## MoRh2 (Cmcm)
r2SCAN results
remark: metallic, and in good metals electrons carry most of the heat
κ_e (Wiedemann–Franz, 300 K): 32 W/mK
K/G: 2.00
longitudinal speed of sound: 6.43 km/s
transverse speed of sound: 3.52 km/s
average sound velocity: 3.93 km/s
T_Debye: 483 K
minimum lattice thermal conductivity κ_min: 1.3 W/mK

## orthorhombic LaAg2 (Imma, no. 74)
r2SCAN results
remark: metallic, and in good metals electrons carry most of the heat
κ_e (Wiedemann–Franz, 300 K): 16 W/mK
K/G: 4.16
longitudinal speed of sound: 3.18 km/s
transverse speed of sound: 1.36 km/s
average sound velocity: 1.53 km/s
T_Debye: 157 K
minimum lattice thermal conductivity κ_min: 0.39 W/mK

## tetragonal Sc3HfCu2 (P4/mmm, no. 123)
r2SCAN results
remark: metallic, and in good metals electrons carry most of the heat
electronic thermal conductivity at 300 K from the Wiedemann–Franz law (PBEsol): 17 W/mK
K/G: 1.91
longitudinal speed of sound: 4.78 km/s
transverse speed of sound: 2.66 km/s
average sound velocity: 2.96 km/s
T_Debye: 330 K
minimum lattice thermal conductivity κ_min: 0.79 W/mK

## hexagonal Zr4C2AsS (P-6m2, no. 187)
r2SCAN results
remark: metallic, and in good metals electrons carry most of the heat
κ_e (Wiedemann–Franz, 300 K): 23 W/mK
K/G: 1.51
longitudinal speed of sound: 7.07 km/s
transverse speed of sound: 4.19 km/s
average sound velocity: 4.64 km/s
T_Debye: 549 K
minimum lattice thermal conductivity κ_min: 1.4 W/mK

## Al, at 300 K
r2SCAN results
remark: metallic, and in good metals electrons carry most of the heat; the lattice part leaves out scattering by electrons, so may be too high
κ_e (Wiedemann–Franz, 300 K): 340 W/mK
lattice heat conductivity: 21 W/mK
k_L (no isotope scattering): 21 W/mK
lattice thermal conductivity at a crystallite size of 100 nm: 17 W/mK
lattice thermal diffusivity: 8.9 mm²/s
C_V/V: 2.34 MJ/(m³ K)
specific-heat-weighted anharmonic phonon linewidth in percent of frequency: 1.5
experiment: thermal conductivity = 237 W/(m K) (fcc, 298 K)

## tetragonal HfZrCu (P4/mmm, no. 123)
r2SCAN results
remark: metallic, and in good metals electrons carry most of the heat
κ_e (Wiedemann–Franz, 300 K): 21 W/mK
K/G: 2.21
longitudinal speed of sound: 4.45 km/s
transverse speed of sound: 2.37 km/s
average sound velocity: 2.64 km/s
T_Debye: 295 K
minimum lattice thermal conductivity κ_min: 0.72 W/mK

## V6C3N (R3)
r2SCAN results
remark: metallic, and in good metals electrons carry most of the heat
κ_e (Wiedemann–Franz, 300 K): 9.6 W/mK
K/G: 2.22
longitudinal speed of sound: 8.74 km/s
transverse speed of sound: 4.64 km/s
average sound velocity: 5.18 km/s
T_Debye: 715 K
minimum lattice thermal conductivity κ_min: 2.2 W/mK

## hexagonal CaPd5 (P6/mmm, no. 191)
r2SCAN results
remark: metallic, and in good metals electrons carry most of the heat
κ_e (Wiedemann–Franz, 300 K): 36 W/mK
K/G: 2.47
longitudinal speed of sound: 4.74 km/s
transverse speed of sound: 2.43 km/s
average sound velocity: 2.73 km/s
T_Debye: 310 K
minimum lattice thermal conductivity κ_min: 0.78 W/mK

## cubic CaLaAg2 (Fm-3m, no. 225)
r2SCAN results
remark: metallic, and in good metals electrons carry most of the heat
κ_e (Wiedemann–Franz, 300 K): 28 W/mK
K/G: 2.52
longitudinal speed of sound: 3.51 km/s
transverse speed of sound: 1.79 km/s
average sound velocity: 2.00 km/s
T_Debye: 201 K
minimum lattice thermal conductivity κ_min: 0.45 W/mK

## A15 Nb3Pt (Pm-3n, no. 223), at 300 K
r2SCAN results
remark: metallic, and in good metals electrons carry most of the heat; the lattice part leaves out scattering by electrons, so may be too high
electronic thermal conductivity at 300 K from the Wiedemann–Franz law (PBEsol+SOC): 2.6 W/mK
lattice heat conductivity: 13 W/mK
k_L (no isotope scattering): 13 W/mK
lattice thermal conductivity at a crystallite size of 100 nm: 8.7 W/mK
lattice thermal diffusivity: 5.6 mm²/s
C_V/V: 2.29 MJ/(m³ K)
specific-heat-weighted anharmonic phonon linewidth in percent of frequency: 0.61

## Ti2GeSi (Amm2)
r2SCAN results
remark: metallic, and in good metals electrons carry most of the heat
κ_e (Wiedemann–Franz, 300 K): 29 W/mK
K/G: 1.68
longitudinal speed of sound: 7.00 km/s
transverse speed of sound: 4.03 km/s
average sound velocity: 4.48 km/s
T_Debye: 537 K
minimum lattice thermal conductivity κ_min: 1.4 W/mK

## tetragonal Pd5Au2In (I4/mmm, no. 139)
r2SCAN results
remark: metallic, and in good metals electrons carry most of the heat
κ_e (Wiedemann–Franz, 300 K): 88 W/mK
K/G: 3.67
longitudinal speed of sound: 4.09 km/s
transverse speed of sound: 1.83 km/s
average sound velocity: 2.06 km/s
T_Debye: 244 K
minimum lattice thermal conductivity κ_min: 0.68 W/mK

## tetragonal BaNiSn3 (I4mm, no. 107)
r2SCAN results
remark: metallic, and in good metals electrons carry most of the heat
κ_e (Wiedemann–Franz, 300 K): 35 W/mK
K/G: 1.79
longitudinal speed of sound: 3.89 km/s
transverse speed of sound: 2.20 km/s
average sound velocity: 2.45 km/s
T_Debye: 247 K
minimum lattice thermal conductivity κ_min: 0.53 W/mK

## monoclinic CuAl (P2_1/m, no. 11)
r2SCAN results
remark: metallic, and in good metals electrons carry most of the heat
κ_e (Wiedemann–Franz, 300 K): 110 W/mK
K/G: 1.81
longitudinal speed of sound: 6.15 km/s
transverse speed of sound: 3.47 km/s
average sound velocity: 3.86 km/s
T_Debye: 482 K
minimum lattice thermal conductivity κ_min: 1.3 W/mK

## tetragonal Ti2NbZn3 (P4/mmm, no. 123)
r2SCAN results
remark: metallic, and in good metals electrons carry most of the heat
κ_e (Wiedemann–Franz, 300 K): 28 W/mK
K/G: 1.79
longitudinal speed of sound: 5.72 km/s
transverse speed of sound: 3.24 km/s
average sound velocity: 3.60 km/s
T_Debye: 430 K
minimum lattice thermal conductivity κ_min: 1.1 W/mK

## BaSrMg4 (F-43m)
r2SCAN results
remark: metallic, and in good metals electrons carry most of the heat
κ_e (Wiedemann–Franz, 300 K): 19 W/mK
K/G: 1.68
longitudinal speed of sound: 4.04 km/s
transverse speed of sound: 2.33 km/s
average sound velocity: 2.58 km/s
T_Debye: 240 K
minimum lattice thermal conductivity κ_min: 0.47 W/mK